In4GeS4 in Pa-3, no. 205, Ga_i center by the study of a defect (r2SCAN, against HSE06's band edges) => defect formation energy (DFE) with EF at the center of the band gap, under defect-favoring growth conditions 0.91 eV, interstitial E_f at EF = Eg/2 (elemental chemical potential) 0.80 eV
CuAu-ordered InGaSb2 in P-4m2, Zn on In's site by the study of a defect (r2SCAN+rVV10, against HSE06's band edges) => defect formation energy (DFE) with EF at the center of the band gap, under defect-favoring growth conditions -0.01 eV
ZnGaAlGeN4 in P21, Cu on Ga's site by the study of a defect (r2SCAN, against HSE06's band edges) => defect formation energy (DFE) with EF at the center of the band gap, under defect-favoring growth conditions 3.76 eV
CuAu-type In0.5Ga0.5As, Pd_In center by the study of a defect (r2SCAN+rVV10, against HSE06's band edges) => defect formation energy (DFE) with EF at the center of the band gap, under defect-favoring growth conditions 1.84 eV
wurtzite InAs in P6_3mc, no. 186, B_As center by the study of a defect (r2SCAN, against HSE06's band edges) => defect formation energy (DFE) with EF at the center of the band gap, under defect-favoring growth conditions 2.93 eV
Cu2SiTe2Se in Cmc2_1, no. 36, Ni_Cu center by the study of a defect (r2SCAN, against HSE06's band edges) => defect formation energy (DFE) with EF at the center of the band gap, under defect-favoring growth conditions 1.01 eV
TaBa3As3O in Pnma, no. 62, Fe_Ta center by the study of a defect (r2SCAN+rVV10, against HSE06's band edges) => defect formation energy (DFE) with EF at the center of the band gap, under defect-favoring growth conditions 1.84 eV, defect formation energy E_f (most stable site, EF at mid-gap, growth conditions favoring the defect) 1.84 eV
SnCdAg2Se2S2 in C2, no. 5, O_i center by the study of a defect (r2SCAN+rVV10, against HSE06's band edges, with one trapped carrier's self-interaction removed) => defect formation energy (DFE) with EF at the center of the band gap, under defect-favoring growth conditions 1.87 eV, interstitial E_f at EF = Eg/2 (elemental chemical potential) -0.44 eV